Computed values

| Compound | Symmetry | Theory | Result |
|---|---|---|---|
| TiTaO3(PO4) | #7 | r2SCAN | volume of the conventional unit cell (Z = 2) 227.8 Å³ |
| 2H-MoS2 | P63/mmc | r2SCAN+rVV10 | unit cell volume 108.4 Å³; number of atoms in the cell 6 |
| BeHg4S3Te2 | #160 | SevenNet-l3i5 (machine-learned potential) | cell volume (hexagonal axes, 30 atoms) 839.9 Å³; volume per atom 28.00 Å³ |
| Na2PtI2Br4 | #2 | rVV10 | cell volume V 273.4 Å³; number of formula units Z 1 |
| Sn2Cd3S3Se2 | R3m | PBEsol | unit cell volume (hexagonal axes) 870.0 Å³; number of formula units Z 3 |
| Cs2SnCl3Br | I4mm | SevenNet-0 (machine-learned potential) | unit-cell volume 569.1 Å³; number of formula units Z 2; volume per atom 40.65 Å³ |
| V2O5 (vanadium(V) oxide) | #9 | r2SCAN+rVV10 | conventional cell volume (28 atoms) 358.7 Å³ |
| MgHg7Te8 | #121 | r2SCAN | cell volume (32 atoms) 1131 Å³; volume per atom 35.34 Å³ |
| MoIrSi | Pnma | r2SCAN | cell volume 170.0 Å³; number of atoms in the cell 12 |
| GeSi | #4 | r2SCAN | unit cell volume 683.5 Å³; number of atoms in the cell 32 |
| Sc4Si | I4/m | r2SCAN | cell volume 220.7 Å³; number of atoms in the cell 10; volume per atom 22.07 Å³ |
| MnSe | P63mc | r2SCAN | unit-cell volume 100.0 Å³; number of atoms in the cell 4; volume per atom 25.01 Å³ |
| YScIn2N4 | #123 | rSCAN | unit cell volume 103.2 Å³; number of atoms in the cell 8 |
| Y4AuBiSe2 | P2/m | r2SCAN+rVV10 | cell volume V 208.7 Å³; number of atoms in the cell 8 |
| LiMn2Pd3 | #10 | r2SCAN | conventional cell volume 172.8 Å³; number of atoms in the cell 12 |
| As16S17 | #1 | r2SCAN+rVV10 | unit cell volume 861.3 Å³; number of atoms in the cell 33 |